DFT results

According to DFT-r2SCAN, a (111) slab of VPt3 (Pm-3m, No. 221) (VPt3-terminated, with VPt3 beneath) has an on-site magnetic moment μ of the outermost V atoms of 1.86 Bohr magnetons.
According to DFT-r2SCAN, a (001) slab of Ni2Pt (C2/m, No. 12) (terminated by half a plane of Ni, with Ni and Pt beneath) has an on-site magnetic moment μ of the outermost Ni atoms of 1.00 Bohr magnetons and an on-site magnetic moment μ of the outermost Pt atoms of 0.32 Bohr magnetons.
At the r²SCAN+U level, a (100) slab of FeAlO(PO4) (P21/c, No. 14) (Fe-terminated, with O beneath) shows an on-site magnetic moment μ of the outermost Fe atoms of 3.35 Bohr magnetons.
At the r²SCAN+U level, the (0001) surface of CoRuF6 (R-3) (ending in half a plane of Co over 3 F) shows an on-site magnetic moment μ of the outermost Co atoms of 2.60 Bohr magnetons and an on-site magnetic moment μ of the outermost Ru atoms of 1.07 Bohr magnetons.
At the DFT-r2SCAN level, the (100) surface of TiIr (Pm-3m) (ending in half a plane of Ti over Ir) shows an on-site magnetic moment μ of the outermost Ir atoms of 0.02 Bohr magnetons.
At the DFT-r2SCAN level, a (100) slab of Heusler UAu2In (terminated by half a plane of Au, with UIn beneath) shows an on-site magnetic moment μ of the outermost U atoms of 2.59 Bohr magnetons.
According to r²SCAN+rVV10, a (111) slab of UP2S7 (Fddd, No. 70) (terminated by 2 S, with S beneath) has an on-site magnetic moment μ of the outermost U atoms of 1.04 Bohr magnetons.
According to DFT-r2SCAN, a (211) slab of Co2B (I4/mcm, No. 140) (B-terminated, with Co beneath) has an on-site magnetic moment μ of the outermost Co atoms of 1.87 Bohr magnetons.